Computed values

Ba2SrLaSe4 (P2/m, No. 10) by r2SCAN+rVV10 → Re εr at 633 nm wavelength 2.9, imaginary part of the relative permittivity at 633 nm 0.50
CrB-type VB (Cmcm, No. 63) by r2SCAN → Re εr at 633 nm wavelength -0.02, imaginary part of the relative permittivity at 633 nm 20
La2Ir4ZnSi3 (P-4m2) by r2SCAN → Re εr at 633 nm wavelength 3.6, imaginary part of the relative permittivity at 633 nm 21
Y3Mg2Pd3In (Amm2, No. 38) by r2SCAN → Re εr at 633 nm wavelength -3.5, imaginary part of the relative permittivity at 633 nm 16
MnFePd6 (P4/mmm) by r2SCAN → Re εr at 633 nm wavelength -7.1, imaginary part of the relative permittivity at 633 nm 20
Sc4Pt3Cu (R-3m, No. 166) by r2SCAN → Re εr at 633 nm wavelength -5.5, imaginary part of the relative permittivity at 633 nm 6.3
YZr2In (P4/mmm, No. 123) by r2SCAN → Re εr at 633 nm wavelength -9.4, imaginary part of the relative permittivity at 633 nm 24
TiSe (P-6m2, No. 187) by r2SCAN → Re εr at 633 nm wavelength 8.3, imaginary part of the relative permittivity at 633 nm 16
YAl6 (P4/nbm, No. 125) by r2SCAN → Re εr at 633 nm wavelength -1.0, imaginary part of the relative permittivity at 633 nm 34
NiRh5Ga4 (P4/mmm, No. 123) by r2SCAN → Re εr at 633 nm wavelength 1.3, imaginary part of the relative permittivity at 633 nm 24
Hf3NiIr2GaAl2 (Amm2, No. 38) by r2SCAN → Re εr at 633 nm wavelength 3.4, imaginary part of the relative permittivity at 633 nm 24
Fe3Ni4Al (I4/mmm, No. 139) by r2SCAN → Re εr at 633 nm wavelength -0.81, imaginary part of the relative permittivity at 633 nm 25
ScZnGa2 (P4/mmm, No. 123) by r2SCAN → Re εr at 633 nm wavelength 2.3, imaginary part of the relative permittivity at 633 nm 40
Ti2CrIr2AuAl2 (P-4m2) by r2SCAN → Re εr at 633 nm wavelength 9.1, imaginary part of the relative permittivity at 633 nm 21
CoRh2 (P4/nmm, No. 129) by r2SCAN → Re εr at 633 nm wavelength -25, imaginary part of the relative permittivity at 633 nm 30
SrAcGa3 (Cmcm) by r2SCAN → Re εr at 633 nm wavelength 4.4, imaginary part of the relative permittivity at 633 nm 18
LaMg2Sn2 (I4/mmm, No. 139) by r2SCAN → Re εr at 633 nm wavelength -0.12, imaginary part of the relative permittivity at 633 nm 18
CuAgIn (Ima2, No. 46) by r2SCAN → Re εr at 633 nm wavelength -23, imaginary part of the relative permittivity at 633 nm 26
WAlSi (P3_212, No. 153) by r2SCAN → Re εr at 633 nm wavelength 16, imaginary part of the relative permittivity at 633 nm 14
In6Ga7 (R-3m, No. 166) by r2SCAN → Re εr at 633 nm wavelength -50, imaginary part of the relative permittivity at 633 nm 16
AgNiS4 (P2/c, No. 13) by r2SCAN → Re εr at 633 nm wavelength 5.3, imaginary part of the relative permittivity at 633 nm 9.3
AuSn5Se4 (I4/mmm, No. 139) by r2SCAN+rVV10 → Re εr at 633 nm wavelength -0.07, imaginary part of the relative permittivity at 633 nm 32
MgCoPd6 (P4/mmm, No. 123) by r2SCAN → Re εr at 633 nm wavelength -11, imaginary part of the relative permittivity at 633 nm 19
Sr2NiIrZn6 (R-3m, No. 166) by r2SCAN → Re εr at 633 nm wavelength 1.7, imaginary part of the relative permittivity at 633 nm 11